Calculated properties

crystal  symmetry  functional  result
Al3FeLa2  P6_3/mmc  r2SCAN  ħω_p 2.17 eV; root-mean-square Fermi velocity 2.37 ×10⁵ m/s; figure of merit ρ0λ 28.0 ×10⁻¹⁶ Ω m²
Al4Au4Ca3  Immm  r2SCAN  ħω_p 4.30 eV; root-mean-square Fermi velocity 5.91 ×10⁵ m/s; figure of merit ρ0λ 18.0 ×10⁻¹⁶ Ω m²; ħω_p,min 3.91 eV; plasma frequency along the direction where it is highest 4.69 eV; ρ × λ (best axis) 15.8 ×10⁻¹⁶ Ω m²
Ca2Ag2In  Immm  r2SCAN  ħω_p 4.31 eV; root-mean-square Fermi velocity 6.63 ×10⁵ m/s; figure of merit ρ0λ 19.2 ×10⁻¹⁶ Ω m²; ħω_p,min 3.10 eV; plasma frequency along the direction where it is highest 5.64 eV; ρ × λ (best axis) 12.7 ×10⁻¹⁶ Ω m²
Ag3CuSr3  C2/m  r2SCAN  ħω_p 3.45 eV; root-mean-square Fermi velocity 4.79 ×10⁵ m/s; figure of merit ρ0λ 22.4 ×10⁻¹⁶ Ω m²; ħω_p,min 3.06 eV; plasma frequency along the direction where it is highest 4.04 eV; ρ × λ (best axis) 18.1 ×10⁻¹⁶ Ω m²
SrScP2O8  C2/m  r2SCAN  ħω_p 1.16 eV; root-mean-square Fermi velocity 1.60 ×10⁵ m/s; figure of merit ρ0λ 60.2 ×10⁻¹⁶ Ω m²; ħω_p,min 0.69 eV; plasma frequency along the direction where it is highest 1.48 eV; ρ × λ (best axis) 36.8 ×10⁻¹⁶ Ω m²
Ba5H4S2  R-3m  r2SCAN+rVV10  ħω_p 1.22 eV; root-mean-square Fermi velocity 2.02 ×10⁵ m/s; figure of merit ρ0λ 85.4 ×10⁻¹⁶ Ω m²; ħω_p,min 0.46 eV; plasma frequency along the direction where it is highest 1.46 eV; ρ × λ (best axis) 63.1 ×10⁻¹⁶ Ω m²
Hf8ON2  C2/m  r2SCAN  ħω_p 2.48 eV; root-mean-square Fermi velocity 3.05 ×10⁵ m/s; figure of merit ρ0λ 26.5 ×10⁻¹⁶ Ω m²; ħω_p,min 2.39 eV; plasma frequency along the direction where it is highest 2.60 eV; ρ × λ (best axis) 24.5 ×10⁻¹⁶ Ω m²
Au3Pd4Y2  C2/m  r2SCAN  ħω_p 4.30 eV; root-mean-square Fermi velocity 6.23 ×10⁵ m/s; figure of merit ρ0λ 17.3 ×10⁻¹⁶ Ω m²; ħω_p,min 3.28 eV; plasma frequency along the direction where it is highest 5.07 eV; ρ × λ (best axis) 12.7 ×10⁻¹⁶ Ω m²
Zr2HfP2  P4/mbm  r2SCAN  ħω_p 2.87 eV; root-mean-square Fermi velocity 4.67 ×10⁵ m/s; figure of merit ρ0λ 29.4 ×10⁻¹⁶ Ω m²; ħω_p,min 2.81 eV; plasma frequency along the direction where it is highest 2.90 eV; ρ × λ (best axis) 29.2 ×10⁻¹⁶ Ω m²
SnZnMg  P6_3mc  r2SCAN  ħω_p 4.18 eV; root-mean-square Fermi velocity 7.56 ×10⁵ m/s; figure of merit ρ0λ 22.4 ×10⁻¹⁶ Ω m²; ħω_p,min 3.88 eV; plasma frequency along the direction where it is highest 4.33 eV; ρ × λ (best axis) 20.7 ×10⁻¹⁶ Ω m²
Ti4CoRh3  P4/mmm  r2SCAN  ħω_p 3.96 eV; root-mean-square Fermi velocity 3.16 ×10⁵ m/s; figure of merit ρ0λ 10.9 ×10⁻¹⁶ Ω m²; ħω_p,min 2.91 eV; plasma frequency along the direction where it is highest 4.39 eV; ρ × λ (best axis) 9.01 ×10⁻¹⁶ Ω m²
Sc3S  Cmcm  r2SCAN  ħω_p 2.24 eV; root-mean-square Fermi velocity 2.31 ×10⁵ m/s; figure of merit ρ0λ 24.1 ×10⁻¹⁶ Ω m²; ħω_p,min 0.78 eV; plasma frequency along the direction where it is highest 2.93 eV; ρ × λ (best axis) 15.0 ×10⁻¹⁶ Ω m²